Calculated properties

Task: estimate the r²SCAN+rVV10 shifted to the HSE06 gap result for C7H13N3O3 [P-1].
Answer: index of refraction at 589 nm for light polarized 17° from the c-axis 1.58, principal refractive index at 589 nm (32° from a) 1.65 and refractive index for 589 nm light polarised at an angle of 41° to the b-axis 1.68

Q: What does DFT-r2SCAN give for CeCuSi [P6$_{3}$/mmc, hexagonal]?
A: The CIE 1976 lightness is 74, the CIE 1976 a* coordinate is -1, the color parameter b* is 10 and the CIELAB chroma C* is 10.

Task: estimate the r²SCAN+rVV10 result for C$_{8}$H$_{6}$ClNO$_{2}$ [P2$_{1}$2$_{1}$2$_{1}$, orthorhombic].
Answer: per-atom electron population of the occupied C(2p) states 2.6, occupied C 2p band center relative to the valence band maximum -5.66 eV, per-atom electron population of the occupied H(1s) states 0.6, occupied H 1s band center relative to the valence band maximum -6.48 eV, per-atom electron population of the occupied O(2p) states 4.5 and occupied O 2p band center relative to the valence band maximum -4.49 eV

Task: estimate the DFT-r2SCAN result for Sr$_{6}$Au$_{5}$Sb [Immm, orthorhombic].
Answer: electronic density of states N(E$_{F}$) with SO coupling 0.47 per eV per atom

Task: estimate the DFT-HSE06 result for Zn2Mn(PO4)2 [P-1].
Answer: calculated energy band gap 4.3 eV

Q: What does r²SCAN+D3(BJ)-ATM give for Sn substituting for Bi in BiSF [Pnma] (1 in 8)?
A: The total magnetization of the cell is 1 Bohr magnetons and the maximum local spin moment is 0.188 Bohr magnetons.

Q: What does DFT-r2SCAN give for Cs2RhF6 [I4/mmm]?
A: The formation enthalpy is -2.5 eV atom⁻¹.

Task: estimate the r²SCAN+rVV10 shifted to the HSE06 gap result for C$_{12}$H$_{10}$N$_{2}$S$_{2}$Sn [P$\bar{1}$, triclinic].
Answer: principal refractive index at 589 nm (47° from a) 1.92, refractive index for 589 nm light polarised at an angle of 51° to the b-axis 2.04 and index of refraction at 589 nm for light polarized 9° from the c-axis 2.29

Task: estimate the DFT-r2SCAN result for PdCu$_{5}$Au$_{4}$ [P4/mmm, tetragonal].
Answer: mean imaginary part of the interband dielectric function from 800 to 2500 nm 22

Task: estimate the DFT-r2SCAN result for Y$_{2}$Co$_{12}$P$_{7}$ [P$\bar{6}$, hexagonal].
Answer: product of resistivity and electron mean free path along the least favourable axis 50.9 ×10⁻¹⁶ Ω m² and degree of spin polarization of the current 70 %

Task: estimate the DFT-r2SCAN result for Ba$_{8}$RhCuAu$_{2}$ [P2/m, monoclinic].
Answer: shortest Ba–Rh distance 3.08 Å, shortest Ba–Au distance 3.25 Å and shortest Ba–Cu distance 3.25 Å

Task: estimate the r²SCAN with spin–orbit coupling result for ordered AlSb$_{0.5}$As$_{0.5}$ [P$\bar{4}$m2, tetragonal] (remark: The undoped crystal's own electrons and holes change the coefficient by 10 μV/K or more up to 10¹⁸ per cm³ at 900 K, and the second set's often at heavier doping and lower temperature too. Those values hang on the gap, and on giving electrons and holes the same relaxation time. r2SCAN usually makes a gap too narrow. HSE06 gives these bands a gap of 1.14 eV).
Answer: undoped electrical conductivity over relaxation time along the a axis at 600 K 0.00040 ×10¹⁸ per Ω m s, undoped electrical conductivity over relaxation time along the a axis at 900 K 0.016 ×10¹⁸ per Ω m s, σ$_{cc}$/τ at zero doping and T = 600 K 0.00029 ×10¹⁸ per Ω m s and σ$_{cc}$/τ at zero doping and T = 900 K 0.012 ×10¹⁸ per Ω m s